DFT (PBE) predicts that IrSrBa2O6 [Fm-3m] (remark: not the ground state) has a unit cell volume of 652.9 Å³ and a number of atoms in the cell of 40. DFT-LDA predicts that SnMo2TaSe4S4 [P3m1] has a unit cell volume of 233.6 Å³ and a number of formula units Z of 1. r2SCAN+rVV10 gives wurtz-stannite SnCdAg2S4 a unit-cell volume (Z = 2) of 386.9 Å³. r2SCAN meta-GGA gives PdMnNb2 [P4/mmm] a unit-cell volume of 64.48 Å³ and a number of formula units Z of 1. PET-MAD-S 1.6 (machine-learned potential) predicts that Ga3AsSb2 [Imm2] has a cell volume V of 320.9 Å³ and a number of atoms in the cell of 12. rVV10 predicts that Sn3MgO4 [I4mm] has a unit-cell volume (Z = 2) of 291.5 Å³. SevenNet-0+D3(BJ) (machine-learned potential) gives MoSeTe [R3m] a unit-cell volume (hexagonal axes) of 200.9 Å³ and a number of formula units Z of 3. PET-OMAD-S (machine-learned potential) gives Rb2GeBr2I2 [I4/mmm] a conventional cell volume (14 atoms) of 535.6 Å³. DFT (PBEsol) predicts that In4Pt7Pd [P-1] has a unit cell volume of 196.6 Å³ and a number of formula units Z of 1. DFT (PBEsol) gives CdLi2SiSeS2Te [P1] a volume of the conventional unit cell of 184.2 Å³ and a number of atoms in the cell of 8. DFT (PBEsol) predicts that antiperovskite InNi3N has a volume of the conventional unit cell of 55.76 Å³ and a number of formula units Z of 1. SevenNet-l3i5 (machine-learned potential) gives AgCo [P3m1] a volume of the unit cell (Z = 2) of 57.64 Å³ and a volume per atom of 14.41 Å³. SG4 predicts that Au3Na2KAs2 [R-3m] has a unit cell volume (hexagonal axes) of 562.8 Å³, a number of formula units Z of 3 and a volume per atom of 23.45 Å³. r2SCAN meta-GGA gives TlBa2YCu2O7 [P4/mmm] a volume of the unit cell of 185.8 Å³ and a number of formula units Z of 1. DFT (PBE) predicts that Rb2CdHfSe4 [P-6m2] has a unit cell volume (Z = 1) of 288.0 Å³. revPBE+D3(BJ) gives CuAu-ordered InGaSb2 a cell volume of 126.1 Å³ and a number of formula units Z of 1. r2SCAN+rVV10 predicts that cesium hexafluorobromate(V) [R-3] has a volume of the unit cell (hexagonal axes) of 407.5 Å³ and a number of atoms in the cell of 24. r2SCAN meta-GGA predicts that CaZr4(PO4)6 [R-3] has a volume of the conventional unit cell (hexagonal axes) of 1538 Å³ and a number of atoms in the cell of 105. MS2 predicts that PtAu2Cu [Cmmm] has a volume of the unit cell (8 atoms) of 120.7 Å³. DFT (PBEsol) predicts that Pb8S3Se4Te [R3m] has a unit-cell volume (hexagonal axes) of 1340 Å³ and a number of atoms in the cell of 48. DFT (PBEsol) predicts that HfCaN2 [I-42d] has a unit cell volume of 257.1 Å³ and a number of atoms in the cell of 16. DFT (PBE) predicts that Be2Co [I4/mmm] has a cell volume of 50.70 Å³ and a number of atoms in the cell of 6. r2SCAN meta-GGA predicts that Y4InAl3 [P4/mmm] has a unit cell volume (8 atoms) of 193.0 Å³. r2SCAN+D4 predicts that 2H-cadmium diiodide has a unit cell volume (Z = 1) of 109.9 Å³ and a volume per atom of 36.64 Å³. DFT (PBE) gives Ag4Li4S3O [Imm2] a unit-cell volume of 490.6 Å³ and a number of formula units Z of 2. HSE06 hybrid DFT gives beta-bismuth tetratitanate a cell volume (Z = 2) of 412.4 Å³. HSEsol+SOC gives Pb2BeSSe2 [Imm2] a cell volume (12 atoms) of 272.6 Å³. r2SCAN meta-GGA predicts that TaAlPbBaO6 [F-43m] has a volume of the unit cell (40 atoms) of 495.2 Å³. PET-OMat-S (machine-learned potential) predicts that Ta2CrMoP4 [Pm] has a cell volume (8 atoms) of 120.2 Å³. EAM (force field) predicts that MoTa2Ti [Immm] has a cell volume V (Z = 2) of 137.3 Å³. r2SCAN meta-GGA predicts that Co2NbTe6 [C2/m] has a unit cell volume of 942.1 Å³ and a number of atoms in the cell of 36. r2SCAN meta-GGA gives CsZrSnF7 [P-1] a volume of the unit cell (20 atoms) of 361.0 Å³.